First-principles data

Crystal, Space group, System, Method, Remark, Result
Cu2InBS4, I-4, electrons, HSE06+SOC, -, thermopower S with 1e+18 carriers/cm³ at 300 K -316 uV/K; thermopower S with 1e+19 carriers/cm³ at 300 K -138 uV/K; thermopower S with 1e+20 carriers/cm³ at 300 K -38 uV/K
Ba2CaSnS4, P2/m, free carriers (electrons), r²SCAN+SOC, -, thermopower S with 1e+18 carriers/cm³ at 300 K -492 uV/K; thermopower S with 1e+19 carriers/cm³ at 300 K -301 uV/K; thermopower S with 1e+20 carriers/cm³ at 300 K -136 uV/K; thermopower S with 1e+21 carriers/cm³ at 300 K -37 uV/K
ErOF, R-3m, hole carriers, r²SCAN+SOC, -, thermopower S with 1e+18 carriers/cm³ at 300 K 725 uV/K; thermopower S with 1e+19 carriers/cm³ at 300 K 527 uV/K; thermopower S with 1e+20 carriers/cm³ at 300 K 328 uV/K; thermopower S with 1e+21 carriers/cm³ at 300 K 133 uV/K
Sc4O4Se3, Amm2, free carriers (electrons), r²SCAN+SOC, "The undoped crystal's own electrons and holes change the coefficient by 10 μV/K or more up to 10¹⁸ per cm³ at 900 K, and the second set's often at heavier doping and lower temperature too. Those values hang on the gap, and on giving electrons and holes the same relaxation time. r2SCAN usually makes a gap too narrow. HSE06 gives these bands a gap of 1.39 eV", thermopower S with 1e+18 carriers/cm³ at 300 K -527 uV/K; thermopower S with 1e+19 carriers/cm³ at 300 K -330 uV/K; thermopower S with 1e+20 carriers/cm³ at 300 K -141 uV/K; thermopower S with 1e+21 carriers/cm³ at 300 K -17 uV/K